formula, symmetry, method, result
orthorhombic Ag2CdGeS2Te2, Fmm2, BEEF-vdW, density of electronic states g(E) within roughly 0.2 eV on either side of the Fermi level 0.090 states/eV per atom
tetragonal Hf2Ni2Ir2ZnAl, P-4m2, r2SCAN, average atomic basin volume of hafnium from Bader analysis 12.1 Å³; average atomic basin volume of nickel from Bader analysis 14.0 Å³; average atomic basin volume of iridium from Bader analysis 23.8 Å³; average atomic basin volume of zinc from Bader analysis 11.9 Å³; average atomic basin volume of aluminum from Bader analysis 6.5 Å³
tetragonal La2Pt3InAl4, P-4m2, r2SCAN, interband imaginary permittivity ε″ at 3 eV 8.2; interband imaginary permittivity ε″ at 5 eV 8.6
tetragonal Zr6Sn2O, P4/mnc, r2SCAN, absorption cross section per unit volume of a small sphere in water from 400 to 700 nm 16 μm²/μm³; absorption cross section per unit volume of a small sphere in water from 700 to 1350 nm 4.7 μm²/μm³